Calculated properties

| compound | symmetry | theory | cell volume (12 atoms) [Å³] |
|---|---|---|---|
| IrIn2 | Fm-3m | AM05+SOC | 252.6 |